{"compound": "tetragonal cesium tetrabromomanganate", "space_group": "I4/mmm, #139", "method": "HSE06", "remark": "not the ground state", "unit cell volume [Å³]": 532.7, "number of formula units Z": 2}
{"compound": "rhombohedral Li2Fe2S2O8F3", "space_group": "R3, #146", "method": "r2SCAN+U", "unit cell volume (hexagonal axes, 51 atoms) [Å³]": 597.2}
{"compound": "Al6ScInN8", "space_group": "R-3m", "method": "PET-OMAD-S+D3(BJ) (machine-learned potential)", "unit cell volume (hexagonal axes) [Å³]": 431.1, "number of formula units Z": 3}
{"compound": "monoclinic ordered Al1.5In4.5S7", "space_group": "Pm, #6", "method": "PET-OMat-S (machine-learned potential)", "unit cell volume [Å³]": 590.7, "number of atoms in the cell": 26}
{"compound": "monoclinic Rh2FeLa6", "space_group": "P2_1/c, #14", "method": "r²SCAN", "unit cell volume (Z = 2) [Å³]": 531.2, "volume per atom [Å³]": 29.51}
{"compound": "NiThS", "space_group": "P63/mmc", "method": "r²SCAN", "unit cell volume (Z = 2) [Å³]": 106.4}
{"compound": "monoclinic AlInB2N4", "space_group": "Pm, #6", "method": "LDA", "unit cell volume [Å³]": 70.16, "number of atoms in the cell": 8, "volume per atom [Å³]": 8.770}
{"compound": "monoclinic Al2GaIn5N2P6", "space_group": "Cm, #8", "method": "PBEsol", "unit cell volume (32 atoms) [Å³]": 666.6}
{"compound": "orthorhombic lutetium monosilicide", "space_group": "Cmcm, #63", "method": "MACE-MPA-0 (a learned potential that was trained on PBE), at its own relaxed structure and not DFT's", "unit cell volume (Z = 4) [Å³]": 164.2}
{"compound": "tetragonal RuNb3CN2", "space_group": "I4mm, #107", "method": "PBEsol", "unit cell volume (Z = 2) [Å³]": 162.7}
{"compound": "anti-CdCl2-type cesium monoxide", "space_group": "R-3m, #166", "method": "LDA", "unit cell volume (hexagonal axes) [Å³]": 267.5, "number of formula units Z": 3, "volume per atom [Å³]": 29.72}
{"compound": "tetragonal AgRuW2", "space_group": "P4/mmm, #123", "method": "r2SCAN-L", "unit cell volume [Å³]": 62.10, "number of formula units Z": 1}
{"compound": "rhombohedral SnZr3NbO10", "space_group": "R3m, #160", "method": "MACE-MPA-0 (machine-learned potential)", "unit cell volume (hexagonal axes) [Å³]": 520.6, "number of formula units Z": 3}
{"compound": "SrTeF6", "space_group": "C2/m", "method": "SevenNet-0 (machine-learned potential)", "unit cell volume [Å³]": 341.0, "number of formula units Z": 2, "volume per atom [Å³]": 21.31}
{"compound": "Cd5Se2Te3", "space_group": "R3m", "method": "PBEsol", "unit cell volume (hexagonal axes, 30 atoms) [Å³]": 952.7}
{"compound": "defect chalcopyrite HgIn2Te4", "space_group": "I-4", "method": "PBE+D3", "unit cell volume (14 atoms) [Å³]": 485.1}
{"compound": "cubic AgSr2As", "space_group": "Fm-3m, #225", "method": "MACE-MPA-0 (machine-learned potential)", "unit cell volume (Z = 4) [Å³]": 464.9, "volume per atom [Å³]": 29.05}
{"compound": "Tl3NiCl5", "space_group": "Cmcm", "method": "r2SCAN+U", "unit cell volume (36 atoms) [Å³]": 961.9}
{"compound": "WMoSSe3", "space_group": "P3m1", "method": "PBE+D3(BJ)", "unit cell volume (6 atoms) [Å³]": 114.9}
{"compound": "trigonal Sb2TeSe", "space_group": "P3m1, #156", "method": "rev-vdW-DF2", "unit cell volume [Å³]": 359.8, "number of formula units Z": 3}
{"compound": "HgGaAsS", "space_group": "R3m", "method": "PET-MAD-S 1.6 (machine-learned potential)", "unit cell volume (hexagonal axes, Z = 3) [Å³]": 291.4}
{"compound": "half-Heusler IrTiSb", "method": "HSE06", "unit cell volume (Z = 4) [Å³]": 227.6, "volume per atom [Å³]": 18.97}
{"compound": "orthorhombic AlZn2AgCa", "space_group": "Imm2, #44", "method": "PBEsol", "unit cell volume (10 atoms) [Å³]": 191.3}
{"compound": "tetragonal In2CdCl4", "space_group": "I4/mmm, #139", "method": "r2SCAN+rVV10", "unit cell volume [Å³]": 409.9, "number of formula units Z": 2, "volume per atom [Å³]": 29.28}